DFT results

BaSr2Y in P4/mmm was studied in DFT-r2SCAN, where its cell volume V (4 atoms) equals 200.9 Å³.

Within DFT-PBE, AuGaSeTe in P4/mmm is found to have a cell volume V (Z = 1) of 92.05 Å³ and a volume per atom of 23.01 Å³.

Within PET-OMat-S (machine-learned potential), BaAu2 in P6/mmm is found to have a volume of the conventional unit cell of 88.15 Å³ and a number of atoms in the cell of 3.

Ta2NbSi in Ama2 was studied in r²SCAN+rVV10, where its unit cell volume (Z = 4) equals 263.0 Å³ and its volume per atom equals 16.44 Å³.

Within DFT-HSE06, Pt2SiSn in Fdd2 is found to have a cell volume V of 1126 Å³, a number of formula units Z of 16 and a volume per atom of 17.60 Å³.

CaCu2C2 in Fddd was studied in MACE-MPA-0 (machine-learned potential), where its unit cell volume (Z = 8) equals 499.6 Å³ and its volume per atom equals 12.49 Å³.

Within r²SCAN+rVV10, CaSc2S4 in Cmcm is found to have a conventional cell volume (Z = 4) of 575.7 Å³.

Within SevenNet-l3i5 (machine-learned potential), Cd3AlGa2Bi3Te3 in Cm is found to have a volume of the unit cell of 839.8 Å³ and a number of atoms in the cell of 24.

Within DFT-HSE06, SnPb4Se5 in R-3m is found to have a volume of the unit cell (hexagonal axes, Z = 3) of 866.4 Å³.

HfTiZr2Ni2Si6 in Cm was studied in DFT-r2SCAN, where its conventional cell volume equals 375.0 Å³ and its number of formula units Z equals 2.

Within DFT-r2SCAN, Sc4Se3S in P-3m1 is found to have a volume of the unit cell of 157.0 Å³ and a number of formula units Z of 1.

Cd(OH)Cl in P63mc was studied in r²SCAN+rVV10, where its unit cell volume equals 117.8 Å³ and its number of atoms in the cell equals 8.

Zn2SnO4 in I-42d was studied in SevenNet-0 (machine-learned potential), where its cell volume V equals 383.9 Å³, its number of atoms in the cell equals 28 and its volume per atom equals 13.71 Å³.

Within DFT (LDA), MoAl in P-6m2 is found to have a unit cell volume of 29.93 Å³ and a number of atoms in the cell of 2.

Tl3PuSb2S6 in P-1 was studied in r²SCAN+rVV10, where its volume of the conventional unit cell equals 318.8 Å³ and its number of formula units Z equals 1.

Within MACE-MPA-0 (machine-learned potential), TiSnSi2O8 in Pmmm is found to have a cell volume V (12 atoms) of 119.3 Å³.